DFT results

[DFT-PBEsol] orthorhombic Rh2In3Sn (space group Fmm2, no. 42): average distance d_avg from In to the 15 nearest atoms = 3.219 Å